First-principles data

formula, symmetry, case, functional, remark, result
PtIn₆Ge₂O₉, Fm3̄m, native germanium interstitial (Geᵢ), DFT-HSE06, further charges may be stable, (4+/2+) transition level above the valence band 0.89 eV; (4+/2+) transition level below the conduction band 1.65 eV; (2+/0) transition level above the valence band 1.65 eV; (2+/0) transition level below the conduction band 0.89 eV
TaPt6Ni2, C2/m, -, EAM (force field), without LO-TO splitting, top zone-centre optical mode 203 cm-1
reidite (ZrSiO4), I41/a, "(001) surface, ending in 2 O over ZrSi", DFT-r2SCAN, -, surface energy γ 1.15 J m-2
Sr2AuBi, Fm-3m, -, r2SCAN+rVV10, -, average on-site force constant of Sr 55 N/m; average on-site force constant of Au 14 N/m; average on-site force constant of Bi 70 N/m
NaTbSe2, R-3m, holes, DFT-HSE06, -, Seebeck coefficient at 600 K and a carrier concentration of 1e+18 cm⁻³ 667 μV/K; Seebeck coefficient at 600 K and a carrier concentration of 1e+19 cm⁻³ 470 μV/K; Seebeck coefficient at 600 K and a carrier concentration of 1e+20 cm⁻³ 280 μV/K; Seebeck coefficient at 600 K and a carrier concentration of 1e+21 cm⁻³ 121 μV/K
cobalt tantalum fluoride (CoTa₂F₁₂), P1̄, -, r2SCAN+U+rVV10, -, magnitude of ms(Co) with SOC 2.65 Bohr magnetons; net spin magnetic moment including spin–orbit interaction 3.00 μB per formula unit
hcp cobalt, P6₃/mmc, -, "Meep, on r2SCAN", -, image contrast of the mask's dense lines 95.1 %; mask's best-focus shift between two pitches 11.9 nm
cesium lithium scandium bromide (CsLiScBr₅), C2/c, -, r2SCAN+rVV10, -, volume per atom 32.9 Å³/atom
Ta2Ir2InSb, I-42d, -, DFT-r2SCAN, -, mean atoms-in-molecules (AIM) charge on Ta 1.50 e; mean atoms-in-molecules (AIM) charge on Ir -1.80 e; mean atoms-in-molecules (AIM) charge on In 0.37 e; mean atoms-in-molecules (AIM) charge on Sb 0.23 e
Al2MoO6, P42/mnm, -, DFT-r2SCAN, -, electron mass m* in the basal (ab) plane 2.0 m0; electron effective mass along c 0.62 m0
LaBiMgSiO6, R3, -, DFT-r2SCAN, -, B0 155 GPa
intermetallic Ta₂Rh₃Pt₃, Pmmm, -, DFT-r2SCAN, -, B0 289 GPa
scandium osmium tungsten nitride (Sc₁₆OsW₁₅N₄₈), P1, -, DFT-r2SCAN, -, volumetric mass density 7.78 g cm⁻³; energy of cohesion 6.33 eV per atom
ZrGeSi, Cmcm, start: PBEsol, G0W0 from PBEsol, -, "τe at 2 eV (G₀W₀, PBEsol starting point) 13.1 fs; electron inelastic mean free path at 2 eV (G0W0 on top of PBEsol) 7.1 nm; PBEsol+G0W0 quasiparticle lifetime of holes 2 eV below the Fermi level 17.7 fs; hot-hole inelastic scattering length at 2 eV by G0W0 starting from PBEsol 7.4 nm; electron inelastic mean free path at 5 eV (G0W0 on top of PBEsol) 1.2 nm"
yttrium cobalt boride (YCoB₄), Pbam, -, DFT-r2SCAN, -, electric field gradient (EFG) Vzz at yttrium nuclei -1.41 ×10²¹ V/m²; electric field gradient asymmetry η at the yttrium nucleus 0.07; electric field gradient (EFG) Vzz at cobalt nuclei 5.57 ×10²¹ V/m²; electric field gradient asymmetry η at the cobalt nucleus 0.31; Co quadrupolar coupling constant CQ (absolute value) 56.6 MHz; max. NQR freq. (Co) 12.0 MHz
monoclinic aluminium niobate, -, "2p core orbital of aluminum, reference: aluminium, in space group 225", DFT-r2SCAN, -, binding energy relative to the valence band maximum 71.60 eV; XPS chemical shift -1.10 eV; initial-state component of the XPS chemical shift -3.28 eV; screening correction to the initial-state core-level shift 2.18 eV